DFT results

magnesia (MgO), interstitial Ti atom (Ti_{i}); DFT-HSE06 (remark: further charges may be stable); (+/2+) defect level above the top of the valence band 5.19 eV; (+/2+) defect level below the bottom of the conduction band 1.36 eV
monoclinic BaAg2SnSe2S2 (C2, No. 5); r²SCAN+rVV10 and r²SCAN (remark: signs depend on the cell's orientation); e14 coefficient 0.03 C m⁻²; e16 coefficient -0.14 C m⁻²; e21 coefficient -0.22 C m⁻²; e22 coefficient 0.06 C m⁻²; e23 coefficient 0.08 C m⁻²; e25 coefficient -0.02 C m⁻²
Pd3As2S8 (P-3m1), at 300 K; r²SCAN+rVV10; phononic part of the thermal conductivity 2.3 W/(m·K); lattice thermal conductivity without isotope scattering 2.3 W/(m·K); lattice thermal conductivity of a polycrystal with 100 nm grains 1.4 W/(m·K); thermal diffusivity due to phonons 1.4 mm²/s; constant-volume heat capacity 1.56 MJ/(m³ K); anharmonic phonon linewidth as a percentage of phonon frequency (weighted by heat capacity) 1.2
CoSn on amorphous HfSiO4; r²SCAN with HSE06 band edges (remark: a learned potential made the glass; doubtful); p-type Schottky barrier 4.228 eV
cubic ScGaF6 (Fm-3m, No. 225); DFT-r2SCAN (remark: has imaginary modes; without LO-TO splitting); ω_max(Γ) 679 cm⁻¹
triclinic AgB12H12 (P-1, No. 2); r²SCAN+rVV10; theoretical Eg 0.3 eV
Cu2ZnSnO4 (Pmm2); r²SCAN+D3(BJ); D(E) averaged from about 0.4 eV below to about 0.4 eV above EF 0.146 states/eV per atom; spin polarization ratio near the Fermi energy -0.55 %; max. atomic spin moment ms 0.628 Bohr magnetons
tetragonal Ca2Ag3Zn4In (P-4m2, No. 115); DFT-r2SCAN; N_3d(EF) of Ca in states/(eV·Ca atom) 0.64; N_4d(EF) of Ag in states/(eV·Ag atom) 0.045; N_3d(EF) of Zn in states/(eV·Zn atom) 0.007; N_5s(EF) of In in states/(eV·In atom) 0.064; N_5p(EF) of In in states/(eV·In atom) 0.79